Calculated properties

orthorhombic K2PtTe2 (space group Immm) (temperature: 300) was studied in self-consistent phonons (a learned potential corrected by r²SCAN+rVV10, on DFT's structure as the potential relaxed it when warm), where its SCPH phonon entropy S_ph(300 K) from an ML potential with an r²SCAN correction equals 223.0 J/(mol K) and its onset temperature of phonon stability (SCPH, ML potential corrected to r²SCAN) equals 0.0 K.
Within self-consistent phonons (a learned potential corrected by r²SCAN, on DFT's structure as the potential relaxed it when warm), Cu3VSe4 (space group P-43m) (temperature: 300) is found to have a SCPH phonon entropy S_ph(300 K) from an ML potential with an r²SCAN correction of 272.0 J/(mol K), an onset temperature of phonon stability (SCPH, ML potential corrected to r²SCAN) of 0.0 K and a σ^A (300 K, SCPH, r2SCAN-corrected MLIP, no zero-point motion) of 0.23.
Within self-consistent phonons (a learned potential corrected by r²SCAN, on DFT's structure as the potential relaxed it when warm), ZnSnN2 (space group Pmc21) (temperature: 300) is found to have a SCPH phonon entropy S_ph(300 K) from an ML potential with an r²SCAN correction of 81.2 J/(mol K) and an onset temperature of phonon stability (SCPH, ML potential corrected to r²SCAN) of 0.0 K.
LiAgBr2 (space group P4/mmm) (temperature: 300) was studied in self-consistent phonons (a learned potential corrected by r²SCAN, on DFT's structure as the potential relaxed it when warm), where its SCPH phonon entropy S_ph(300 K) from an ML potential with an r²SCAN correction equals 182.0 J/(mol K) and its onset temperature of phonon stability (SCPH, ML potential corrected to r²SCAN) equals 0.0 K.
orthorhombic Hf3Pt3ZnSb2 (space group Imm2) (temperature: 300) was studied in self-consistent phonons (a learned potential corrected by r²SCAN, on DFT's structure as the potential relaxed it when warm), where its SCPH phonon entropy S_ph(300 K) from an ML potential with an r²SCAN correction equals 338.4 J/(mol K), its onset temperature of phonon stability (SCPH, ML potential corrected to r²SCAN) equals 0.0 K and its σ^A (300 K, SCPH, r2SCAN-corrected MLIP, no zero-point motion) equals 0.15.